HSE06 run on PaMnCl6 in P-31m finished: max. abs. magnetic moment per Mn atom (within atomic spheres) = 4.49 μB, max. abs. magnetic moment per Pa atom (within atomic spheres) = 0.89 μB
HSE06 run on SnO (tin(II) oxide) in Pmn2_1, interstitial hydrogen (H_i) finished: transition level ε(-/+) measured from the VBM = 1.66 eV, transition level ε(-/+) measured down from the CBM = 0.43 eV
r2SCAN run on InCuRh2 in P4/mmm finished: principal EFG component Vzz at the In site = -2.24 ×10²¹ V/m², EFG asymmetry (In) = 0.00, magnitude of e²qQ/h at the In site = 41.8 MHz, highest zero-field quadrupole resonance frequency of the In nuclei = 6.97 MHz
r2SCAN run on SrPbBi2TiNb2O12 in I4mm finished: calculated energy gap = 1.62 eV
r2SCAN run on Os2Sr6ON6 in R-3 finished: bandgap calculated with spin–orbit coupling (SOC) = 0.00 eV
r2SCAN with HSE06's shift run on non-crystalline germanium-silicon-antimony-tellurium (17 at.% Ge, 14 at.% Si, 5 at.% Sb and 64 at.% Te) (remark: a learned potential made the glass) finished: optical constant n at 1550 nm = 3.766
r2SCAN run on Pt2Au in P-3m1 finished: small-sphere absorption in water over the 400–700 nm range = 16 μm²/μm³, small-sphere absorption in water over the 700–1350 nm range = 2.8 μm²/μm³
r2SCAN run on BaGeBr6 in Fm-3m (remark: doubtful) finished: directionally averaged hole effective mass (harmonic mean) = 2.111 m_e
r2SCAN run on RhMg2 in I4/mmm finished: Rh 4d partial density of states at the Fermi level per eV per Rh atom = 0.26
r2SCAN+rVV10 run on Ni3Se2(10-11)/FePt(001) stack finished: work of separation = 2.90 J m-2, minimum atom–atom distance between film and substrate = 2.38 Å, contact potential difference (CPD) = 0.10 eV
r2SCAN run on Cu2SO4 (dicopper sulfate) in C2/c finished: energy above hull (E_hull) = 101 meV per atom, cohesive energy = 4.10 eV/atom, calculated density = 4.08 g cm⁻³ [observed: Cu2SO4 (Fddd): density = 3.605 g/cm³]
r2SCAN run on SnTlTi6C2 in Fm-3m finished: bulk modulus = 158 GPa
r2SCAN run on AlScSi in Pnma finished: avg. Im ε_inter for λ from 800 to 2500 nm = 43
PBEsol run on SrMoS4 in I41/a finished: elastic Debye temperature θD = 198.4 K
r2SCAN+rVV10 shifted to the HSE06 gap run on PaCa2K3Se6 in C2/m finished: RI (long-wavelength limit) = 2.18, high-frequency dielectric constant = 4.74, real refractive index (589 nm) = 2.30, Δn(λ → ∞) = 0.078, birefringence at a wavelength of 589 nm = 0.107, νd = 11
PET-MAD-S 1.6 (machine-learned potential) run on CuVTi2 in P4_2/mmc finished: formation energy = 0.04 eV/atom
r2SCAN run on FeCr2B2 in Immm finished: principal EFG component Vzz at the B site = 0.26 ×10²¹ V/m², EFG asymmetry (B) = 0.10, magnitude of e²qQ/h at the B site = 0.253 MHz, highest zero-field quadrupole resonance frequency of the B nuclei = 0.127 MHz
r2SCAN+U, harmonic run on V3CrLi4O8 in R-3m finished: r2SCAN+U frequency of the lowest zone-center optical mode (imaginary reported as negative) = 196 1/cm, highest Γ-point phonon frequency without LO-TO splitting (r2SCAN+U) = 597 1/cm, wavenumber of the softest cell-doubling mode from r²SCAN+U (negative when imaginary) = 87 1/cm, wavenumber of the largest imaginary mode at the r²SCAN+U level (written as negative, 0 if absent) = 0 1/cm, highest r2SCAN+U phonon frequency = 683 1/cm, average phonon frequency (r2SCAN+U) = 381 1/cm
HSE06 run on Suzuki-type CdNa6Cl8, chlorine vacancy (V_Cl), at (0.24, 0, 0) on a 24e lattice site (remark: further charges may be stable) finished: transition level ε(-/+) measured from the VBM = 4.14 eV, transition level ε(-/+) measured down from the CBM = 1.46 eV
HSE06 with spin–orbit coupling run on Ruddlesden–Popper antiperovskite Li7O2Br3, electron transport finished: maximum power factor divided by relaxation time at room temperature = 8.7 ×10¹⁰ W/(m K² s), maximum power factor divided by relaxation time at 600 K = 27 ×10¹⁰ W/(m K² s), maximum power factor divided by relaxation time at 900 K = 46 ×10¹⁰ W/(m K² s)
MACE-MPA-0 (machine-learned potential) run on Pt7FeSi2 in I4/mmm finished: lowest Γ-point phonon frequency excluding acoustic modes (imaginary reported as negative) = 59.05 1/cm
HSE06 with spin–orbit coupling run on SnCd2SiAs4 in I-4, p-type conduction finished: (S²σ/τ)_max at room temperature subject to abs(S) ≥ 100 μV/K = 8.5 ×10¹⁰ W/(m K² s)
r2SCAN+rVV10 run on K2AlP2S7 in C2/m finished: magnitude of e²qQ/h at the Al site = 5.85 MHz, highest zero-field quadrupole resonance frequency of the Al nuclei = 1.75 MHz
r2SCAN run on TbEuLiS3 in C2/m finished: average volume per atom = 22.0 Å³ per atom